{"compound": "La2MgSnO6", "space_group": "R-3, rhombohedral", "method": "DFT (r2SCAN)", "cell volume V (hexagonal axes) [Å³]": 386.7, "number of formula units Z": 3}
{"compound": "Pd4Au", "space_group": "C2/m, monoclinic", "method": "DFT (LDA)", "cell volume V [Å³]": 147.4, "number of formula units Z": 2}